- LiGdCr₂O₈ in I4̄m2, 155Gd Mössbauer spectrum: r2SCAN δ(Gd) relative to the SmPd₃ source 0.61 mm/s, quadrupolar coupling constant at the Gd nucleus 2.91 mm/s, main component V_zz of the EFG tensor at Gd 6.62 ×10²¹ V/m², asymmetry parameter of the electric field gradient at Gd 0.00
- GdCu₂Sn₂ in P4/nmm, 155Gd Mössbauer spectrum: r2SCAN δ(Gd) relative to the SmPd₃ source 0.69 mm/s, quadrupolar coupling constant at the Gd nucleus 2.33 mm/s, main component V_zz of the EFG tensor at Gd 5.29 ×10²¹ V/m², asymmetry parameter of the electric field gradient at Gd 0.00
- C₁₄H₁₁GdN₂O₁₁ in P1̄, 155Gd Mössbauer spectrum: r2SCAN+rVV10 δ(Gd) relative to the SmPd₃ source 0.59 mm/s, quadrupolar coupling constant at the Gd nucleus 2.91 mm/s, main component V_zz of the EFG tensor at Gd 6.60 ×10²¹ V/m², asymmetry parameter of the electric field gradient at Gd 0.40